CaHfZr2N4 in #74
functional: r2SCAN
energy above the hull (EAH): 42 meV/atom
crystal binding energy relative to isolated atoms: 6.72 eV/atom
electronic DOS g(E_F): 0.22 per eV per atom
unrenormalized Sommerfeld coefficient γ_0: 4.08 mJ/(mol K²)
ρ: 7.68 g/cm³
formation enthalpy with spin-orbit coupling: -1.842 eV/atom

Zn4Ga5Al in #2
functional: r2SCAN
energy above the hull (EAH): 86 meV/atom
crystal binding energy relative to isolated atoms: 2.28 eV/atom
electronic DOS g(E_F): 0.27 per eV per atom
unrenormalized Sommerfeld coefficient γ_0: 6.4 mJ/(mol K²)
ρ: 6.14 g/cm³

BaPt2Al2 in #139
functional: r2SCAN
energy above the hull (EAH): 27 meV/atom
crystal binding energy relative to isolated atoms: 5.11 eV/atom
electronic DOS g(E_F): 0.41 per eV per atom
unrenormalized Sommerfeld coefficient γ_0: 4.80 mJ/(mol K²)
ρ: 8.90 g/cm³
formation enthalpy with spin-orbit coupling: -0.969 eV/atom

V3WFe2 in #123
functional: r2SCAN
energy above the hull (EAH): 62 meV/atom
crystal binding energy relative to isolated atoms: 5.26 eV/atom
electronic DOS g(E_F): 0.71 per eV per atom
unrenormalized Sommerfeld coefficient γ_0: 10.08 mJ/(mol K²)
ρ: 9.30 g/cm³
formation enthalpy with spin-orbit coupling: -0.038 eV/atom

YAg8Al4 in #139
functional: r2SCAN
energy above the hull (EAH): 0.0 meV/atom
crystal binding energy relative to isolated atoms: 3.40 eV/atom
electronic DOS g(E_F): 0.31 per eV per atom
unrenormalized Sommerfeld coefficient γ_0: 9.6 mJ/(mol K²)
ρ: 7.71 g/cm³

LiCr3Cl8 in #166
functional: r2SCAN+U+rVV10
energy above the hull (EAH): 25 meV/atom
electronic DOS g(E_F): 0.76 per eV per atom
unrenormalized Sommerfeld coefficient γ_0: 21.5 mJ/(mol K²)
ρ: 2.91 g/cm³

Ca6Au5Ga in #71
functional: r2SCAN
energy above the hull (EAH): 46 meV/atom
crystal binding energy relative to isolated atoms: 3.46 eV/atom
electronic DOS g(E_F): 0.57 per eV per atom
unrenormalized Sommerfeld coefficient γ_0: 16.0 mJ/(mol K²)
ρ: 7.60 g/cm³
formation enthalpy with spin-orbit coupling: -0.758 eV/atom

V6NiRu in #200
functional: r2SCAN
energy above the hull (EAH): 24 meV/atom
crystal binding energy relative to isolated atoms: 5.10 eV/atom
electronic DOS g(E_F): 0.69 per eV per atom
unrenormalized Sommerfeld coefficient γ_0: 12.96 mJ/(mol K²)
ρ: 7.47 g/cm³

La6FeTe2 in #189
functional: r2SCAN+rVV10
energy above the hull (EAH): 75 meV/atom
crystal binding energy relative to isolated atoms: 4.67 eV/atom
electronic DOS g(E_F): 0.90 per eV per atom
unrenormalized Sommerfeld coefficient γ_0: 19.08 mJ/(mol K²)
ρ: 6.86 g/cm³
formation enthalpy with spin-orbit coupling: -0.748 eV/atom

SrFeTa2N4 in #63
functional: r2SCAN
energy above the hull (EAH): 132 meV/atom
crystal binding energy relative to isolated atoms: 6.20 eV/atom
electronic DOS g(E_F): 0.13 per eV per atom
unrenormalized Sommerfeld coefficient γ_0: 2.40 mJ/(mol K²)
ρ: 9.98 g/cm³
formation enthalpy with spin-orbit coupling: -1.008 eV/atom

PtInSb in #129
functional: r2SCAN
energy above the hull (EAH): 138 meV/atom
crystal binding energy relative to isolated atoms: 3.97 eV/atom
electronic DOS g(E_F): 0.45 per eV per atom
unrenormalized Sommerfeld coefficient γ_0: 3.18 mJ/(mol K²)
ρ: 10.52 g/cm³
formation enthalpy with spin-orbit coupling: -0.414 eV/atom

Ba3Au2In7 in #166
functional: r2SCAN
energy above the hull (EAH): 80 meV/atom
crystal binding energy relative to isolated atoms: 3.04 eV/atom
electronic DOS g(E_F): 0.50 per eV per atom
unrenormalized Sommerfeld coefficient γ_0: 14.0 mJ/(mol K²)
ρ: 7.84 g/cm³
formation enthalpy with spin-orbit coupling: -0.564 eV/atom